BiSbSe3 [R3m] / LDA / unit cell volume (hexagonal axes) 396.1 Å³ / number of atoms in the cell 15
S1 Se3 Si1 Sr2 [P2_1] / r²SCAN+rVV10 / unit-cell volume (14 atoms) 371.6 Å³ / volume per atom 26.54 Å³
Ga1 In4 P6 Sc1 [Pmm2] / r2SCAN / volume of the conventional unit cell 298.2 Å³ / number of formula units Z 1 / volume per atom 24.85 Å³
Mn2TeS6 [C2/m] / r²SCAN+rVV10 / cell volume V 371.9 Å³ / number of atoms in the cell 18
FePd8Ni2 [C2/m] / EAM (force field) / conventional cell volume 306.5 Å³ / number of atoms in the cell 22
ordered CdS0.5Se0.25Te0.25 [C2] / r2SCAN / volume of the unit cell 912.4 Å³ / number of atoms in the cell 32 / volume per atom 28.51 Å³
Al5InP6 [P31m] / RPBE / volume of the unit cell (Z = 1) 265.0 Å³ / volume per atom 22.09 Å³
NiMnFeF6 [P312] / PBE / unit-cell volume 109.8 Å³ / number of formula units Z 1
B2 PdAl / PBEsol / volume of the conventional unit cell 28.19 Å³ / number of formula units Z 1 / volume per atom 14.10 Å³
Cd2SSe [R-3m] / MACE-MPA-0 (machine-learned potential) / unit cell volume (hexagonal axes) 267.0 Å³ / number of formula units Z 3 / volume per atom 22.25 Å³
MgZnO2 [R3m] / AM05 / cell volume (hexagonal axes) 144.2 Å³ / number of atoms in the cell 12
Ba2Fe2O5 [P4/mmm] / r²SCAN-L (remark: not the ground state) / cell volume V 126.3 Å³ / number of formula units Z 1 / volume per atom 14.03 Å³